{"formula": "GeTa2O6", "sg": "Cc", "xc": "r2SCAN", "remark": "signs depend on the cell's orientation", "electronic contribution to the electro-optic coefficient r53 [pm/V]": 0.40, "electronic contribution to the electro-optic coefficient r13 [pm/V]": 0.34, "electronic contribution to the electro-optic coefficient r33 [pm/V]": 0.46, "electronic contribution to the electro-optic coefficient r11 [pm/V]": 0.33, "electronic contribution to the electro-optic coefficient r51 [pm/V]": 0.35, "electronic contribution to the electro-optic coefficient r31 [pm/V]": 0.40}
{"formula": "Sb2SBr4", "sg": "P1", "xc": "r²SCAN+rVV10", "atomic volume [Å^3/atom]": 30.6}
{"formula": "Rb2ScNpSe4", "sg": "P2/m", "xc": "r²SCAN+rVV10", "atomic volume [Å^3/atom]": 29.6}
{"formula": "CuZnGaSe3", "sg": "Cm", "case": "n-type conduction", "xc": "r²SCAN + SOC", "remark": "The undoped crystal's own electrons and holes change the coefficient by 10 μV/K or more up to 10¹⁸ per cm³ at 600 K and up to 10¹⁸ at 900 K, and the second set's often at heavier doping and lower temperature too. Those values hang on the gap, and on giving electrons and holes the same relaxation time. r2SCAN usually makes a gap too narrow. HSE06 gives these bands a gap of 1.17 eV", "maximum power factor per unit relaxation time (PF/τ) for Seebeck magnitudes ≥ 100 μV/K at room temperature [×10¹⁰ W/(m K² s)]": 1.1, "maximum power factor per unit relaxation time (PF/τ) for Seebeck magnitudes ≥ 100 μV/K at 600 K [×10¹⁰ W/(m K² s)]": 3.2}
{"formula": "tetragonal YSi2(001)/PrMg2(100) interface", "xc": "r²SCAN+rVV10", "W_sep [J m⁻²]": 2.14, "shortest nearest-neighbor distance across the interface [Å]": 2.71, "contact potential difference Φ(film) − Φ(substrate) [eV]": 1.61}
{"formula": "Ba2(PO4)I", "sg": "Pbcm", "xc": "G0W0 from r²SCAN", "computed G₀W₀ gap [eV]": 6.52}
{"formula": "In4GaP5", "sg": "R3m", "xc": "PBEsol", "frequency of the lowest Γ-point optical mode (negative values denote imaginary frequencies) [cm-1]": 39.44, "direction-averaged lattice contribution to the thermal conductivity at room temperature [W m-1 K-1]": 32.43, "κL (⊥ c, 300 K) [W m-1 K-1]": 34.07, "average κL at room temperature (isotopically pure) [W m-1 K-1]": 32.78}
{"formula": "Y2PtGe6", "sg": "Cmce", "xc": "r2SCAN", "distance between nearest germanium atoms [Å]": 2.45, "first-neighbor distance r(Pt–Ge) [Å]": 2.46, "first-neighbor distance r(Y–Ge) [Å]": 2.97}
{"formula": "Hf2Mo2C3", "sg": "C2/m", "xc": "r2SCAN", "atomic volume [Å^3/atom]": 12.7}
{"formula": "AlSb(100)/cubic CdSe(100) interface, lattice match 3", "xc": "r²SCAN+rVV10", "distance between the closest film and substrate atoms [Å]": 2.51}
{"formula": "GaP", "case": "Ca migration by the interstitial mechanism, zinc-blende, charge +2", "xc": "RPA+ on HSE06's orbitals", "migration energy barrier for 3D percolation [eV]": 1.62}
{"formula": "YP5", "sg": "P21/m", "case": "C on P's site, site 4f at 0.38 0.59 0.05", "xc": "HSE06", "transition level ε(+/0) measured from the VBM [eV]": 0.27, "transition level ε(+/0) measured down from the CBM [eV]": 0.43, "transition level ε(0/-) measured from the VBM [eV]": 0.32, "transition level ε(0/-) measured down from the CBM [eV]": 0.39}
{"formula": "Ga(NH3)2Cl3", "sg": "C2/m", "xc": "r²SCAN+rVV10", "4s-projected electron count per Ga site in the occupied bands": 0.7, "Ga 4s-band center vs. VBM (occupied states) [eV]": -6.79, "4p-projected electron count per Ga site in the occupied bands": 0.9, "Ga 4p-band center vs. VBM (occupied states) [eV]": -3.19, "2p-projected electron count per N site in the occupied bands": 4.2, "N 2p-band center vs. VBM (occupied states) [eV]": -5.79}
{"formula": "Ca3MgPt3", "sg": "Cmcm", "xc": "r2SCAN", "incompressibility [GPa]": 72}
{"formula": "a-Al0.8Ga0.2O1.5/GaN stack", "xc": "r²SCAN with hybrid band edges", "remark": "a learned potential made the glass", "hole barrier from the semiconductor into the insulator [eV]": 1.32}
{"formula": "CaF2", "sg": "Fm-3m", "case": "(311) surface, 6.5 Å film", "xc": "HSE06", "surface electron affinity [eV]": 1.52}